compound & symmetry & functional & remark & result \\
\hline
Al2BP3 & I-4m2 & RPBE & - & cell volume V (12 atoms) 215.1 Å³ \\
Ba$_{3}$NP & #221 & PBE & - & cell volume V (5 atoms) 158.9 Å³; volume per atom 31.77 Å³ \\
As2SO & P-1 & LDA & - & cell volume V (8 atoms) 143.8 Å³ \\
Ti2WPt & Fm-3m & LDA & - & cell volume V (16 atoms) 235.8 Å³ \\
As$_{2}$Te$_{3}$ (diarsenic tritelluride) & #62 & PET-OMat-S+D3(BJ) (machine-learned potential) & - & cell volume V (Z = 4) 556.0 Å³ \\
AlTi$_{7}$N$_{2}$ & #225 & MS1 & - & cell volume V 571.4 Å³; number of atoms in the cell 40; volume per atom 14.29 Å³ \\
RhCo$_{4}$ & #87 & PBEsol & - & cell volume V 111.9 Å³; number of atoms in the cell 10 \\
La3BiSe3 & Pm-3m & r2SCAN+rVV10 & - & cell volume V (Z = 1) 242.3 Å³; volume per atom 34.62 Å³ \\
InPd$_{2}$Zr$_{2}$P & #122 & PET-MAD-S 1.6 (machine-learned potential) & - & cell volume V 475.5 Å³; number of atoms in the cell 24; volume per atom 19.81 Å³ \\
BiScO$_{3}$ (bismuth scandium oxide) & #25 & PBE & - & cell volume V 76.73 Å³; number of atoms in the cell 5 \\
Pb$_{2}$Ag$_{2}$LaCa & #164 & LDA & - & cell volume V 147.8 Å³; number of formula units Z 1 \\
VNICl$_{3}$ & #2 & LDA & - & cell volume V (12 atoms) 284.8 Å³; volume per atom 23.73 Å³ \\
Li2GeS3 & Cc & HSE06 & - & cell volume V (24 atoms) 488.0 Å³; volume per atom 20.33 Å³ \\
TaZrC$_{2}$ & #166 & r2SCAN & - & cell volume V (hexagonal axes) 143.8 Å³; number of atoms in the cell 12; volume per atom 11.98 Å³ \\
wurtzite zinc telluride & #186 & MACE-MPA-0+D3(BJ) (machine-learned potential) & - & cell volume V (4 atoms) 114.8 Å³; volume per atom 28.70 Å³ \\
Ga$_{3}$B$_{5}$N$_{6}$Sb$_{2}$ & #6 & PBEsol & doubtful: the cells may differ in a second way, such as a distortion that only some of them made, so their differences needn't come from the stated change & cell volume V 209.6 Å³; number of atoms in the cell 16 \\